formula & symmetry & functional & κ_L along a at 300 K (BTE, r2SCAN) [W m⁻¹ K⁻¹] & b-axis lattice thermal conductivity at 300 K from the Boltzmann transport equation with r2SCAN [W m⁻¹ K⁻¹] & lattice thermal conductivity along the c axis at 300 K (BTE, r2SCAN) [W m⁻¹ K⁻¹] & mean free path above which phonons carry half of the heat at 300 K (Boltzmann transport, r²SCAN) [nm] & directionally averaged lattice thermal conductivity κ_l at 300 K for a monoisotopic composition (Peierls–Boltzmann equation, r2SCAN) [W m⁻¹ K⁻¹] & relative weight of four-phonon processes in the scattering of heat-conducting phonons at 300 K (r2SCAN Boltzmann transport) [%] \\
\hline
ordered AgInTe0.5Se1.5 & C2, monoclinic & DFT-r2SCAN & 1.01 & 0.88 & 1.00 & 38.6 & 0.96 & 32.6 \\
CdCu2SiTe2S2 & C2, monoclinic & DFT-r2SCAN & 3.59 & 3.90 & 3.86 & 137.2 & 3.80 & 13.3 \\